Calculated properties

GGA-PBEsol run on orthorhombic TaLuO4 (space group Cmc2_1) finished: unit cell volume (24 atoms) = 312.2 Å³
PET-OMat-S (machine-learned potential) run on SrBeTiPb2 (space group P4/nmm) finished: unit cell volume (Z = 2) = 248.9 Å³